{"compound": "SnS2", "space_group": "R-3m", "system": "at 600 K", "method": "r2SCAN+rVV10", "frequency below which heat is carried in 100 nm grains (50%) [cm-1]": 76, "frequency below which heat is carried in 100 nm grains (90%) [cm-1]": 157}